First-principles data

Calculations on triclinic C7H8MnN4O3 (P-1) with r²SCAN+rVV10 yield an elastic constant C45 of 2.6 GPa, an elastic constant C46 of 4.0 GPa and an elastic constant C56 of -1.9 GPa.
With r²SCAN+rVV10, we obtain for Sr2PdSb2 (C2/m) an elastic constant C11 of 86.8 GPa, an elastic constant C12 of 34.3 GPa, an elastic constant C13 of 27.9 GPa, an elastic constant C22 of 92.5 GPa, an elastic constant C23 of 38.1 GPa and an elastic constant C33 of 83.0 GPa.
With r²SCAN+rVV10 and r²SCAN, we obtain for monoclinic Al2Cu2Te3Se (C2) an elastic constant C11 of 101 GPa, an elastic constant C12 of 50.1 GPa, an elastic constant C13 of 38.0 GPa, an elastic constant C22 of 84.7 GPa, an elastic constant C23 of 50.0 GPa and an elastic constant C33 of 98.3 GPa.
With r2SCAN meta-GGA, we obtain for Zn4V2O9 (P-3c1) an elastic constant C11 of 291 GPa, an elastic constant C12 of 156 GPa, an elastic constant C13 of 97.5 GPa, an elastic constant C33 of 283 GPa, an elastic constant C44 of 31.9 GPa and an elastic constant C14 of 15.7 GPa.
With r2SCAN meta-GGA, we obtain for orthorhombic PtSr2Ge3 (Pmm2) an elastic constant C44 of 26.7 GPa, an elastic constant C55 of 42.9 GPa and an elastic constant C66 of 30.4 GPa.
With r2SCAN meta-GGA, we obtain for tetragonal RhNiLaSbAs (P4/nmm) an elastic constant C11 of 177 GPa, an elastic constant C12 of 80.4 GPa, an elastic constant C13 of 88.9 GPa, an elastic constant C33 of 194 GPa, an elastic constant C44 of 64.5 GPa and an elastic constant C66 of 37.3 GPa.
Calculations on CaPd3Ga2 (P6/mmm) with r2SCAN meta-GGA yield an elastic constant C11 of 181 GPa, an elastic constant C12 of 66.1 GPa, an elastic constant C13 of 85.2 GPa, an elastic constant C33 of 237 GPa and an elastic constant C44 of 55.4 GPa.
With r2SCAN meta-GGA, we obtain for rhombohedral PtCoN (R-3m) an elastic constant C11 of 474 GPa, an elastic constant C12 of 188 GPa, an elastic constant C13 of 153 GPa, an elastic constant C33 of 492 GPa, an elastic constant C44 of 95.0 GPa and an elastic constant C14 of -28.7 GPa.
With r²SCAN+U, we obtain for BaEu2CoO5 (Immm) an elastic constant C11 of 253 GPa, an elastic constant C12 of 60.6 GPa, an elastic constant C13 of 95.1 GPa, an elastic constant C22 of 246 GPa, an elastic constant C23 of 67.1 GPa and an elastic constant C33 of 235 GPa.
With r2SCAN meta-GGA, we obtain for tetragonal In4Pt3RhBa2 (P-4m2) (remark: elastically unstable) an elastic constant C11 of 104 GPa, an elastic constant C12 of 63.2 GPa, an elastic constant C13 of 75.3 GPa, an elastic constant C33 of 110 GPa, an elastic constant C44 of 5.2 GPa and an elastic constant C66 of -3.5 GPa.
Calculations on rhombohedral AuPtNi2Sc4 (R-3m) with r2SCAN meta-GGA yield an elastic constant C11 of 182 GPa, an elastic constant C12 of 94.2 GPa, an elastic constant C13 of 93.0 GPa, an elastic constant C33 of 178 GPa and an elastic constant C44 of 44.9 GPa.
With r2SCAN meta-GGA, we obtain for orthorhombic Al3Ca2 (Fdd2) an elastic constant C44 of 29.7 GPa, an elastic constant C55 of 31.9 GPa and an elastic constant C66 of 50.7 GPa.
With r²SCAN+rVV10, we obtain for IrVTe4 (Cm) an elastic constant C46 of -14.0 GPa.
Calculations on trigonal NiBa3Ge2O8 (P-3m1) with r²SCAN+U yield an elastic constant C11 of 167 GPa, an elastic constant C12 of 68.0 GPa, an elastic constant C13 of 43.2 GPa, an elastic constant C33 of 245 GPa, an elastic constant C44 of 39.1 GPa and an elastic constant C14 of 2.9 GPa.
Calculations on orthorhombic AuSrBaGeSi2 (Fmmm) with r2SCAN meta-GGA yield an elastic constant C44 of 29.4 GPa, an elastic constant C55 of 54.4 GPa and an elastic constant C66 of 36.7 GPa.
With r²SCAN+rVV10, we obtain for Cu2PS5 (P1) an elastic constant C44 of 17.7 GPa, an elastic constant C55 of 20.2 GPa, an elastic constant C66 of 20.5 GPa, an elastic constant C14 of 1.2 GPa, an elastic constant C15 of -7.6 GPa and an elastic constant C16 of -0.9 GPa.
Calculations on monoclinic Sn2Ni2Ba2N (C2/m) with r2SCAN meta-GGA yield an elastic constant C44 of 26.7 GPa, an elastic constant C55 of 22.2 GPa, an elastic constant C66 of 25.6 GPa, an elastic constant C15 of -7.0 GPa, an elastic constant C25 of 5.3 GPa and an elastic constant C35 of 1.1 GPa.
Calculations on tetragonal AuSr8P5 (I-4) with r²SCAN+rVV10 yield an elastic constant C11 of 89.1 GPa, an elastic constant C12 of 16.1 GPa, an elastic constant C13 of 18.5 GPa, an elastic constant C33 of 93.9 GPa, an elastic constant C44 of 22.7 GPa and an elastic constant C66 of 17.8 GPa.
Calculations on triclinic C12H18Cd3N12O2S4 (P-1) with r²SCAN+rVV10 yield an elastic constant C24 of 3.7 GPa, an elastic constant C25 of -2.5 GPa, an elastic constant C26 of -6.2 GPa, an elastic constant C34 of -6.8 GPa, an elastic constant C35 of 0.1 GPa and an elastic constant C36 of 0.9 GPa.
With r2SCAN meta-GGA, we obtain for trigonal Ga7Y2 (P-3m1) an elastic constant C11 of 114 GPa, an elastic constant C12 of 61.0 GPa, an elastic constant C13 of 51.8 GPa, an elastic constant C33 of 156 GPa, an elastic constant C44 of 44.7 GPa and an elastic constant C14 of -17.8 GPa.
With r²SCAN+rVV10, we obtain for orthorhombic NH4Al(BH4)4 (ammonium aluminium borohydride) (Fddd) an elastic constant C44 of 6.4 GPa, an elastic constant C55 of 6.9 GPa and an elastic constant C66 of 5.9 GPa.
With r²SCAN+U, we obtain for orthorhombic NiTeO4 (Imma) an elastic constant C11 of 104 GPa, an elastic constant C12 of 31.1 GPa, an elastic constant C13 of 58.5 GPa, an elastic constant C22 of 279 GPa, an elastic constant C23 of 60.4 GPa and an elastic constant C33 of 120 GPa.
Calculations on MoAl4 (Cm) with r2SCAN meta-GGA yield an elastic constant C46 of -11.5 GPa.
Calculations on tetragonal Ag3SiS4 (I-42m) with r2SCAN meta-GGA yield an elastic constant C11 of 74.7 GPa, an elastic constant C12 of 62.6 GPa, an elastic constant C13 of 54.5 GPa, an elastic constant C33 of 79.8 GPa, an elastic constant C44 of 15.7 GPa and an elastic constant C66 of 21.4 GPa.